Simulation summary

hexagonal B2 Ba1 Rh3 in P6/mmm, No. 191 / GGA-PBEsol / volume of the unit cell (6 atoms) 82.47 Å³
Ca2Cu2AsSb in P-6m2 / r²SCAN+SOC / unit-cell volume 129.8 Å³ / number of formula units Z 1
YCrS3 in Pnma / r²SCAN / volume of the conventional unit cell (20 atoms) 381.8 Å³ / volume per atom 19.09 Å³
CuNb3O8 in P-1 / r²SCAN / unit-cell volume (24 atoms) 331.0 Å³
orthorhombic Au1 Co1 Hf1 La1 in Amm2, No. 38 / MACE-MPA-0 (machine-learned potential) / cell volume V (Z = 2) 168.8 Å³
spinel Na₂WO₄ / GGA-PBEsol / unit cell volume 759.2 Å³ / number of atoms in the cell 56
Ta3SeI4Br3 in P63mc / r²SCAN+rVV10 / cell volume (22 atoms) 636.5 Å³
tetragonal Ag5 Cu4 in I4/mmm, No. 139 / MACE-MPA-0 (machine-learned potential) / cell volume (Z = 2) 277.1 Å³
orthorhombic Ag1 Fe1 O2 in Pna2₁, No. 33 / r²SCAN+U / volume of the unit cell 222.6 Å³ / number of atoms in the cell 16
tetragonal C1 Si9 in I4̄m2, No. 119 / MACE-MPA-0 (machine-learned potential) / unit-cell volume (Z = 2) 362.7 Å³ / volume per atom 18.13 Å³
KRbSnCl6 in P3m1 / PET-MAD-S 1.6 (machine-learned potential) / cell volume V 260.1 Å³ / number of formula units Z 1 / volume per atom 28.89 Å³
tetragonal Ga1 La2 Pd1 in P4/mmm, No. 123 / r²SCAN / unit cell volume 103.2 Å³ / number of atoms in the cell 4
TaNbCN in R3m / PET-MAD-S 1.6 (machine-learned potential) / volume of the conventional unit cell (hexagonal axes) 133.7 Å³ / number of formula units Z 3 / volume per atom 11.14 Å³
monoclinic As1 Na1 Nb2 O8 in P2₁/c, No. 14 / r²SCAN / unit cell volume 624.5 Å³ / number of formula units Z 4
rhombohedral Al3 Au1 Zr2 in R3̄m, No. 166 / HISS / cell volume V (hexagonal axes) 316.0 Å³ / number of atoms in the cell 18
tetragonal Al4 Ni1 Pt1 Ru2 in P4/mmm, No. 123 / MACE-MPA-0 (machine-learned potential) / cell volume 107.5 Å³ / number of formula units Z 1